Computed values

We ran r²SCAN+U on the copper manganese indium oxide CuMn₂InO₄ (P-3m1) and found that its total magnetic moment per atom is 0.0 Bohr magnetons per atom. We ran r²SCAN+U on the francium molybdenum fluoride Fr₃MoF₈ (I-42m) and found that its total magnetic moment per atom is 0.1 Bohr magnetons per atom. We ran r2SCAN on Cu3GaO6 (I41/amd) and found that its total magnetic moment per atom is 0.0 Bohr magnetons per atom. When ZnFe₃(P₂O₇)₂ (P2₁/c) is calculated with r²SCAN+U, the total magnetic moment per atom is 0.2 Bohr magnetons per atom.